Compound  Space group  Theory  Result
AlBiCl6  P2_1/c, monoclinic  r2SCAN+rVV10  average vibrational frequency of the bismuth atoms 79 1/cm; average vibrational frequency of the aluminum atoms 362 1/cm; average vibrational frequency of the chlorine atoms 168 1/cm
spinel Fe2MnO4  Fd-3m, cubic  r2SCAN+U  average vibrational frequency of the manganese atoms 212 1/cm; average vibrational frequency of the iron atoms 241 1/cm; average vibrational frequency of the oxygen atoms 429 1/cm
Sb4Se3  R-3m  r2SCAN+rVV10  average phonon frequency 104 1/cm; θ_D (from mean phonon frequency) 200 K; maximum phonon gap 0 1/cm; zero-point energy (ZPE) 19.4 meV per atom; specific heat at constant volume at 298 K 0.235 J/g·K
Ba3Mg2Cu2Sb4  P-3m1  r2SCAN+rVV10  average vibrational frequency of the barium atoms 83 1/cm; average vibrational frequency of the magnesium atoms 220 1/cm; average vibrational frequency of the copper atoms 110 1/cm; average vibrational frequency of the antimony atoms 107 1/cm
B5CaF3O7  Cmc2_1, orthorhombic  r2SCAN  average vibrational frequency of the calcium atoms 197 1/cm; average vibrational frequency of the boron atoms 902 1/cm; average vibrational frequency of the oxygen atoms 605 1/cm; average vibrational frequency of the fluorine atoms 353 1/cm
AsRhV  Pnma, orthorhombic  r2SCAN  average vibrational frequency of the vanadium atoms 194 1/cm; average vibrational frequency of the rhodium atoms 172 1/cm; average vibrational frequency of the arsenic atoms 210 1/cm
BaP3Pt2  P2_1/c, monoclinic  r2SCAN  average vibrational frequency of the barium atoms 69 1/cm; average vibrational frequency of the platinum atoms 118 1/cm; average vibrational frequency of the phosphorus atoms 338 1/cm
post-perovskite GeMgO3  Cmcm, orthorhombic  r2SCAN  average vibrational frequency of the magnesium atoms 270 1/cm; average vibrational frequency of the germanium atoms 286 1/cm; average vibrational frequency of the oxygen atoms 492 1/cm
Br4CdCs2  Pnma, orthorhombic  r2SCAN+rVV10  average vibrational frequency of the cesium atoms 48 1/cm; average vibrational frequency of the cadmium atoms 109 1/cm; average vibrational frequency of the bromine atoms 82 1/cm
BaGa2Ge2O8  P2_1/c, monoclinic  r2SCAN  average vibrational frequency of the barium atoms 94 1/cm; average vibrational frequency of the gallium atoms 254 1/cm; average vibrational frequency of the germanium atoms 302 1/cm; average vibrational frequency of the oxygen atoms 467 1/cm
S3ScU  Cmcm, orthorhombic  r2SCAN  average vibrational frequency of the scandium atoms 211 1/cm; average vibrational frequency of the uranium atoms 85 1/cm; average vibrational frequency of the sulfur atoms 238 1/cm
AlGd3MgS7  P6_3, hexagonal  r2SCAN  average vibrational frequency of the gadolinium atoms 99 1/cm; average vibrational frequency of the magnesium atoms 263 1/cm; average vibrational frequency of the aluminum atoms 338 1/cm; average vibrational frequency of the sulfur atoms 240 1/cm
Er3Cu3Sb4  I-43d  r2SCAN  average vibrational frequency of the erbium atoms 89 1/cm; average vibrational frequency of the copper atoms 159 1/cm; average vibrational frequency of the antimony atoms 127 1/cm
pyrite-type FeSe2  -  r2SCAN  average vibrational frequency of the iron atoms 257 1/cm; average vibrational frequency of the selenium atoms 200 1/cm
KO2Pr  R-3m, rhombohedral  r2SCAN  average vibrational frequency of the potassium atoms 133 1/cm; average vibrational frequency of the praseodymium atoms 139 1/cm; average vibrational frequency of the oxygen atoms 327 1/cm
Ba3Nb2O9Zn  P-3m1, trigonal  r2SCAN  average vibrational frequency of the barium atoms 107 1/cm; average vibrational frequency of the zinc atoms 156 1/cm; average vibrational frequency of the niobium atoms 254 1/cm; average vibrational frequency of the oxygen atoms 383 1/cm